Simulation summary

Crystal & Space group & System & Method & Remark & Defect formation energy at mid-gap [eV] \\
\hline
Na$_{2}$PdO$_{2}$ & Immm, orthorhombic & V$_{Na}$ defect, growth conditions giving the lowest defect formation energy & r2SCAN with HSE06 band edges & further charges may be stable & 0.40 \\
Cd$_{4}$BeS$_{5}$ & I-4, tetragonal & Be$_{i}$ defect, growth conditions giving the lowest defect formation energy & r2SCAN with HSE06 band edges & further charges may be stable & 0.94 \\
SrMg$_{3}$TiN$_{4}$ & I4$_{1}$/a, tetragonal & V$_{N}$ defect, Wyckoff site 16f, x = 0.08, y = 0.08, z = 0.69, optimal growth conditions for forming this defect & r2SCAN with HSE06 band edges & - & 0.88 \\
Cu2SiTe3 & Cc & Tb on Cu's site, site 4a at 0 0.09 0, in the growth that favours it most & r2SCAN+rVV10 with HSE06 band edges & further charges may be stable & 2.69 \\
Sn$_{2}$(SO$_{4}$)$_{3}$ & P-1, triclinic & C$_{O}$ defect, 2i site at (0.31, 0.77, 0.03), under the growth conditions most favorable for the defect & r2SCAN+rVV10 with HSE06 band edges & further charges may be stable & 4.59 \\
BaPd(PO$_{4}$)$_{2}$ & C2/m, monoclinic & F$_{O}$ defect, Wyckoff position 4i (0.32, 0, 0.88), chemical potentials set by the decomposition products & r2SCAN with HSE06 band edges & further charges may be stable & 0.41 \\
Cd$_{2}$ZnTe$_{3}$ & Cc, monoclinic & V$_{Cd}$ defect, 4a (0, 0.08, 0), allowed μ$_{i}$ giving the lowest defect ΔH$_{f}$ & r2SCAN+rVV10 with HSE06 band edges & further charges may be stable & 0.89 \\
Rb2NaHoF6 & I4/m & F vacancy, site 4e at 0 0 0.26, in the growth that favours it most & r2SCAN with HSE06 band edges & - & -1.60 \\
sulvanite-type Cu3VTe4 & P-43m & Cu on V's site, in the growth that favours it most & r2SCAN+rVV10 with HSE06 band edges & further charges may be stable & 0.90 \\